{"formula": "TiSn3SSe7", "sg": "P3m1, no. 156", "xc": "HSE06+D3(BJ)", "unit cell volume [Å³]": 279.6, "number of atoms in the cell": 12}
{"formula": "TlAlAs2", "sg": "P4/mmm, no. 123", "xc": "PET-MAD-S 1.6 (machine-learned potential)", "unit cell volume [Å³]": 89.89, "number of atoms in the cell": 4}
{"formula": "Al3PAsSb", "sg": "P3m1, no. 156", "xc": "DFT (PBEsol)", "unit cell volume [Å³]": 144.3, "number of formula units Z": 1, "volume per atom [Å³]": 24.05}
{"formula": "InAl3P3Sb", "sg": "P3m1, no. 156", "xc": "DFT (LDA)", "unit cell volume [Å³]": 185.2, "number of formula units Z": 1}
{"formula": "In4As3P", "sg": "P-43m, no. 215", "xc": "LAK", "unit cell volume [Å³]": 232.8, "number of formula units Z": 1}
{"formula": "La2InPbSi2", "sg": "Imm2, no. 44", "xc": "DFT (PBEsol)", "unit cell volume [Å³]": 311.9, "number of atoms in the cell": 12}
{"formula": "Ti3MoZn2", "sg": "Cmmm, no. 65", "xc": "DFT (r2SCAN)", "unit cell volume [Å³]": 372.0, "number of atoms in the cell": 24, "volume per atom [Å³]": 15.50}
{"formula": "SrPt3Si2", "sg": "P6/mmm", "xc": "DFT (PBEsol)", "unit cell volume (6 atoms) [Å³]": 104.2}
{"formula": "Ga2MoO6", "sg": "P42/mnm, no. 136", "xc": "DFT (r2SCAN)", "unit cell volume (18 atoms) [Å³]": 185.8, "volume per atom [Å³]": 10.32}
{"formula": "ordered AlAs0.25Sb0.75", "sg": "Pmm2, no. 25", "xc": "DFT (PBEsol)", "unit cell volume [Å³]": 220.9, "number of atoms in the cell": 8}
{"formula": "ordered Sr0.5Ca0.5Hg", "sg": "Fm-3m, no. 225", "xc": "DFT (PBEsol)", "unit cell volume [Å³]": 447.8, "number of atoms in the cell": 16, "volume per atom [Å³]": 27.99}
{"formula": "2H-WTe2", "xc": "optB88-vdW", "unit cell volume [Å³]": 160.8, "number of formula units Z": 2}